crystal; symmetry; functional; remark; result
HfNbCSn; P-3m1; PET-OMAD-S (machine-learned potential); -; "volume of the unit cell 130.0 Å³; number of formula units Z 2"
monoclinic Co2Ni7Pt2; C2/m, #12; r²SCAN; -; "volume of the unit cell 254.1 Å³; number of formula units Z 2"
tetragonal CaAg2GaS4; I-42m, #121; r²SCAN; -; "volume of the unit cell 334.3 Å³; number of atoms in the cell 16"
hexagonal AgCuAl2; P-6m2, #187; vdW-DF-C09; -; volume of the unit cell (Z = 1) 59.99 Å³
LiI; Fm-3m; r²SCAN+D4; -; volume of the unit cell (Z = 4) 214.4 Å³
monoclinic InAl3P2SbAs; Cm, #8; LDA; -; "volume of the unit cell 377.4 Å³; number of atoms in the cell 16; volume per atom 23.59 Å³"
antifluorite Na2O; -; r²SCAN; -; "volume of the unit cell 167.7 Å³; number of atoms in the cell 12; volume per atom 13.98 Å³"
rhombohedral W3Ru8Al; R3m, #160; GGA-PBEsol; -; "volume of the unit cell (hexagonal axes, 36 atoms) 526.3 Å³; volume per atom 14.62 Å³"
BaCaLa6Sc4Mg4Ge8H6; P4mm; r²SCAN; -; "volume of the unit cell 628.5 Å³; number of atoms in the cell 30; volume per atom 20.95 Å³"
CuGaSSe; Cc; GGA-PBEsol; -; "volume of the unit cell 317.2 Å³; number of atoms in the cell 16"
ZrCuCd2; I4/mmm; r²SCAN; -; "volume of the unit cell 297.3 Å³; number of formula units Z 4"
trigonal Ag3AlGe2; P3, #143; r²SCAN; -; "volume of the unit cell (72 atoms) 1360 Å³; volume per atom 18.89 Å³"
tetragonal ZrGeO4; P-4m2, #115; MS2; -; "volume of the unit cell 63.36 Å³; number of formula units Z 1; volume per atom 10.56 Å³"
Ge2P2Se6; R-3; r²SCAN+rVV10; -; volume of the unit cell (hexagonal axes, 30 atoms) 749.7 Å³
tetragonal HoMn4In4Sn2; I-42m, #121; GGA-PBE; -; volume of the unit cell (Z = 2) 463.1 Å³
tetragonal BaCuPO4; I-4, #82; HSE; doubtful: it relaxed to a cell whose proportions differ from the given one's by over 8%; volume of the unit cell (14 atoms) 237.6 Å³